First-principles data

We ran DFT (r2SCAN) on Ba₂Mn₂O₅ (space group P1) and found that its total magnetic moment per atom is 0.00 Bohr magnetons per atom.
We ran DFT (r2SCAN) on VSi₁₇N₂₄ (space group Pm) (remark: the magnetic order is undecided) and found that its total magnetic moment per atom is 0.02 Bohr magnetons per atom.
When Mg₃MnO₄ (space group Pm3̄m) is calculated with hybrid DFT (HSE06), the total magnetic moment per atom is 0.00 Bohr magnetons per atom.
When Ca₂CoMnN₂ (space group P4₂/mnm) is calculated with DFT (r2SCAN), the total magnetic moment per atom is 0.00 Bohr magnetons per atom.
We ran DFT (r2SCAN) on Ni₃IrZn₄ (space group P4/mmm) and found that its total magnetic moment per atom is 0.00 Bohr magnetons per atom.
When GdVO4 (space group P2/c) (on the lattice of GdTaO4) is calculated with DFT (PBEsol), the total magnetic moment per atom is 1.17 Bohr magnetons per atom.
When Mg₂Ti₆Zn (space group I4/mmm) is calculated with DFT (LDA), the total magnetic moment per atom is 0.00 Bohr magnetons per atom.
We ran r2SCAN+U on Cu8MgMn7O16 (space group P-1) and found that its total magnetic moment per atom is 0.84 Bohr magnetons per atom.
When Sr₃CaNi₂W₂O₁₂ (space group P1) is calculated with r2SCAN+U, the total magnetic moment per atom is 0.00 Bohr magnetons per atom.
We ran r2SCAN+U on MnCrF5 (space group C2/c) and found that its total magnetic moment per atom is 1.14 Bohr magnetons per atom.
We ran DFT (r2SCAN) on HfCr₂B₂ (space group I4/mmm) and found that its total magnetic moment per atom is 0.00 Bohr magnetons per atom.
We ran AM05 on CrSn₄ (space group Im3̄m) and found that its total magnetic moment per atom is 0.51 Bohr magnetons per atom.